First-principles data

ZnCN₂ (I4̄m2) | LDA | volume of the unit cell (8 atoms): 98.76 Å³
YHCl (R3̄m) | r2SCAN+rVV10 | unit cell volume (hexagonal axes, 18 atoms): 330.7 Å³